DFT results

When monoclinic palladium selenate (PdSeO$_4$) (C2/c) is calculated with HSE06+BSE, the energy of the lowest bright exciton is 2.872 eV.
We ran HSE06+BSE on trigonal I1 Ni1 O6 Rb1 (P312) (at 1.5 GPa) and found that its energy of the lowest bright exciton is 2.709 eV and its onset of strong absorption (10 per μm) is 2.557 eV.